Rh6MnSiAs3 [P-6m2]
functional: r²SCAN
convex hull distance ΔE_hull: 5 meV per atom
energy of cohesion: 5.08 eV/atom
DOS at the Fermi level: 0.41 per eV per atom
γ_bare: 10.6 mJ/(mol K²)
density: 9.49 g/cm3

Al9Ir4Sc11 [Cmmm]
functional: r²SCAN
convex hull distance ΔE_hull: 53 meV per atom
energy of cohesion: 5.11 eV/atom
DOS at the Fermi level: 0.44 per eV per atom
γ_bare: 25.0 mJ/(mol K²)
density: 5.56 g/cm3
formation energy with SOC: -0.724 eV/atom

Au6Pd2Mg [P42/mnm]
functional: r²SCAN
convex hull distance ΔE_hull: 4 meV per atom
energy of cohesion: 3.66 eV/atom
DOS at the Fermi level: 0.26 per eV per atom
γ_bare: 5.49 mJ/(mol K²)
density: 15.66 g/cm3
formation energy with SOC: -0.285 eV/atom

RhTi [Cmmm]
functional: r²SCAN
convex hull distance ΔE_hull: 6 meV per atom
energy of cohesion: 5.87 eV/atom
DOS at the Fermi level: 0.96 per eV per atom
γ_bare: 4.52 mJ/(mol K²)
density: 8.51 g/cm3
lab value: RhTi (phase not stated): Sommerfeld coefficient 4.92 mJ/(mol K²) (low-temperature specific heat), density 8.31 g/cm³

AlPd4Sc3 [I4/mmm]
functional: r²SCAN
convex hull distance ΔE_hull: 26 meV per atom
energy of cohesion: 4.92 eV/atom
DOS at the Fermi level: 0.53 per eV per atom
γ_bare: 10.00 mJ/(mol K²)
density: 7.20 g/cm3

GaPtNb2 [P4/mmm]
functional: r²SCAN
convex hull distance ΔE_hull: 91 meV per atom
energy of cohesion: 5.86 eV/atom
DOS at the Fermi level: 0.73 per eV per atom
γ_bare: 6.88 mJ/(mol K²)
density: 11.5 g/cm3
formation energy with SOC: -0.513 eV/atom

In5PtPd4 [P4/mmm]
functional: r²SCAN
convex hull distance ΔE_hull: 43 meV per atom
energy of cohesion: 3.96 eV/atom
DOS at the Fermi level: 0.31 per eV per atom
γ_bare: 7.3 mJ/(mol K²)
density: 11.35 g/cm3
formation energy with SOC: -0.538 eV/atom

Ba2RhGa7 [P-4m2]
functional: r²SCAN
convex hull distance ΔE_hull: 69 meV per atom
energy of cohesion: 3.45 eV/atom
DOS at the Fermi level: 0.32 per eV per atom
γ_bare: 7.5 mJ/(mol K²)
density: 6.60 g/cm3

AcMg2Ag [Cmcm]
functional: r²SCAN
convex hull distance ΔE_hull: 0.0 meV per atom
energy of cohesion: 2.68 eV/atom
DOS at the Fermi level: 0.56 per eV per atom
γ_bare: 5.28 mJ/(mol K²)
density: 5.89 g/cm3
formation energy with SOC: -0.230 eV/atom

CaPdAu3 [Cmcm]
functional: r²SCAN
convex hull distance ΔE_hull: 37 meV per atom
energy of cohesion: 3.81 eV/atom
DOS at the Fermi level: 0.34 per eV per atom
γ_bare: 4.05 mJ/(mol K²)
density: 12.16 g/cm3
formation energy with SOC: -0.522 eV/atom

GaZn2La8 [C2/m]
functional: r²SCAN
convex hull distance ΔE_hull: 45 meV per atom
energy of cohesion: 3.61 eV/atom
DOS at the Fermi level: 0.93 per eV per atom
γ_bare: 24.0 mJ/(mol K²)
density: 6.32 g/cm3

ZnAu4Sc3 [P4/mmm]
functional: r²SCAN
convex hull distance ΔE_hull: 67 meV per atom
energy of cohesion: 4.13 eV/atom
DOS at the Fermi level: 0.46 per eV per atom
γ_bare: 8.72 mJ/(mol K²)
density: 11.13 g/cm3
formation energy with SOC: -0.750 eV/atom

Au2AgMg [I4/mmm]
functional: r²SCAN
convex hull distance ΔE_hull: 5 meV per atom
energy of cohesion: 3.21 eV/atom
DOS at the Fermi level: 0.26 per eV per atom
γ_bare: 2.48 mJ/(mol K²)
density: 12.61 g/cm3
formation energy with SOC: -0.360 eV/atom

ZrTe4 [P4/mcc]
functional: r2SCAN+rVV10
convex hull distance ΔE_hull: 19 meV per atom
energy of cohesion: 3.86 eV/atom
DOS at the Fermi level: 0.24 per eV per atom
γ_bare: 2.85 mJ/(mol K²)
density: 6.34 g/cm3
formation energy with SOC: -0.653 eV/atom

La11Mg9Pd4 [Cmmm]
functional: r²SCAN
convex hull distance ΔE_hull: 1 meV per atom
energy of cohesion: 3.51 eV/atom
DOS at the Fermi level: 0.83 per eV per atom
γ_bare: 46.8 mJ/(mol K²)
density: 5.21 g/cm3

Ga4Au4Mg3 [Immm]
functional: r²SCAN
convex hull distance ΔE_hull: 46 meV per atom
energy of cohesion: 3.11 eV/atom
DOS at the Fermi level: 0.31 per eV per atom
γ_bare: 8.0 mJ/(mol K²)
density: 9.40 g/cm3
formation energy with SOC: -0.391 eV/atom

Zn2AuSc3 [P-3m1]
functional: r²SCAN
convex hull distance ΔE_hull: 5 meV per atom
energy of cohesion: 3.64 eV/atom
DOS at the Fermi level: 0.63 per eV per atom
γ_bare: 8.94 mJ/(mol K²)
density: 6.82 g/cm3
formation energy with SOC: -0.581 eV/atom

AgCuF4 [I4/mcm]
functional: r2SCAN+U
convex hull distance ΔE_hull: 93 meV per atom
DOS at the Fermi level: 0.62 per eV per atom
γ_bare: 8.70 mJ/(mol K²)
density: 5.63 g/cm3

GaRuFeMn [Cm]
functional: r²SCAN
convex hull distance ΔE_hull: 85 meV per atom
energy of cohesion: 4.42 eV/atom
DOS at the Fermi level: 0.41 per eV per atom
γ_bare: 3.92 mJ/(mol K²)
density: 8.87 g/cm3

LaZrCu2 [P4/mmm]
functional: r²SCAN
convex hull distance ΔE_hull: 73 meV per atom
energy of cohesion: 4.44 eV/atom
DOS at the Fermi level: 0.86 per eV per atom
γ_bare: 8.12 mJ/(mol K²)
density: 7.27 g/cm3

ZnCo2Ti2 [P4/mbm]
functional: r²SCAN
convex hull distance ΔE_hull: 143 meV per atom
energy of cohesion: 4.28 eV/atom
DOS at the Fermi level: 0.86 per eV per atom
γ_bare: 10.15 mJ/(mol K²)
density: 6.88 g/cm3

MoCaB3 [P21/m]
functional: r²SCAN
convex hull distance ΔE_hull: 4 meV per atom
energy of cohesion: 5.70 eV/atom
DOS at the Fermi level: 0.24 per eV per atom
γ_bare: 2.85 mJ/(mol K²)
density: 4.86 g/cm3

ZnNi3Y2 [Fmmm]
functional: r²SCAN
convex hull distance ΔE_hull: 77 meV per atom
energy of cohesion: 4.28 eV/atom
DOS at the Fermi level: 0.75 per eV per atom
γ_bare: 10.62 mJ/(mol K²)
density: 6.55 g/cm3

CuCa2Si [Amm2]
functional: r²SCAN
convex hull distance ΔE_hull: 61 meV per atom
energy of cohesion: 3.54 eV/atom
DOS at the Fermi level: 0.47 per eV per atom
γ_bare: 4.44 mJ/(mol K²)
density: 2.96 g/cm3